r²SCAN+rVV10 gives LaMn$_{2}$ in Fd$\bar{3}$m (remark: not the ground state) a total spin moment of 6.18 μB/formula unit.
r²SCAN gives FeRh$_{2}$Cu$_{2}$ in R$\bar{3}$m a net magnetic moment per f.u. of 4.94 μB.
r²SCAN gives Sr$_{7}$V$_{8}$O$_{24}$ in Pm$\bar{3}$m a total magnetic moment per formula unit of 0.00 μB.
r²SCAN predicts that Ni$_{2}$Be$_{3}$Si in P$\bar{3}$m1 has a net moment per formula unit of 0.00 μB.
r²SCAN predicts that TlGaSnSe4 in P2 has a total spin moment of 0.00 μB per formula unit.
WC predicts that CrTiSi$_{3}$C$_{5}$ in P3m1 (remark: another spin order may be lower) has a net moment of 2.0 μB/formula unit.
GGA-PBEsol predicts that BaSrMgMoO6 in F-43m has a magnetic moment of 0.00 μB per formula unit.
r²SCAN gives LiCa$_{2}$Nb$_{3}$O$_{10}$ in P2$_{1}$/c a net magnetic moment of 0.00 μB/formula unit.